Simulation summary

Bi2WO4(TeO3)2 [No. 15], lead replacing bismuth, in the growth that favours it most / r²SCAN+rVV10 with HSE06 band edges (remark: further charges may be stable) / formation energy E_f of the defect with charge 0 for a Fermi level at the top of the valence band 1.32 eV / formation energy E_f of the defect with charge -1 for a Fermi level at the top of the valence band 2.16 eV
La3BO3N2 [Pnma], O vacancy, site 4c at 0.4 0.25 0.42, in the growth that favours it most / r²SCAN with HSE06 band edges (remark: further charges may be stable) / formation energy E_f of the defect with charge +2 for a Fermi level at the top of the valence band -3.59 eV / formation energy E_f of the defect with charge +1 for a Fermi level at the top of the valence band -1.51 eV
3R-WS2 [R3m], N on S's site, site 3a at 0 0 0.25, in the growth that favours it most / r²SCAN+rVV10 with HSE06 band edges / formation energy E_f of the defect with charge 0 for a Fermi level at the top of the valence band 1.48 eV / formation energy E_f of the defect with charge -1 for a Fermi level at the top of the valence band 1.57 eV
Ir3Si5 [No. 14], antimony replacing silicon, site 4e at 0.45 0.22 0.31, in the growth that favours it most / r²SCAN with HSE06 band edges (remark: further charges may be stable) / formation energy E_f of the defect with charge +1 for a Fermi level at the top of the valence band 0.49 eV